| Crystal | Space group | System | Theory | Result |
|---|---|---|---|---|
| La₂SiO₄Se | Pbcm, no. 57 | point defect V_{Si} | HSE | (3-/4-) thermodynamic transition level above the valence band edge 0.65 eV; (3-/4-) thermodynamic transition level below the conduction band edge 3.11 eV |
| C16H14Br2S2 | P1 | - | r2SCAN+rVV10 | C–H nearest-neighbor distance 1.08 Å; first-neighbor distance r(C–C) 1.38 Å; C–S nearest-neighbor distance 1.82 Å; C–Br nearest-neighbor distance 1.90 Å |
| hexagonal La(0001)/hexagonal MoS₂(0001) interface | - | - | r2SCAN+rVV10 | shortest distance across the interface 2.90 Å; interfacial dipole energy -1.40 eV |
| tetragonal AlGaAs₂(100) [zincblende (110)]/orthorhombic Sr₂SnS₄(010) interface | - | - | r2SCAN+rVV10 | separation work 0.90 J/m2; shortest distance across the interface 2.37 Å; interfacial dipole energy 2.24 eV |